DFT results

compound & space group & method & plasma energy [eV] & v_F,rms [×10⁵ m/s] & product of electrical resistivity ρ and carrier mean free path λ [×10⁻¹⁶ Ω m²] & minimum plasma energy ħω_p [eV] & maximum Drude plasma frequency [eV] & product of resistivity and electron mean free path along the most favourable axis [×10⁻¹⁶ Ω m²] \\
\hline
LaPtGeSi2 & I4mm & DFT-r2SCAN & 4.40 & 7.61 & 20.6 & 2.65 & 5.05 & 16.2 \\
SrPd3O6 & Cmmm & DFT-r2SCAN & 0.35 & 1.02 & 439 & 0.28 & 0.40 & 348 \\
Ba2Pd6SnB & R-3m & DFT-r2SCAN & 2.81 & 3.39 & 24.6 & 2.73 & 2.85 & 23.8 \\
Pd-Cu compound Pd5Cu3 & Fmmm & DFT-r2SCAN & 4.86 & 4.10 & 10.4 & 4.00 & 5.34 & 8.91 \\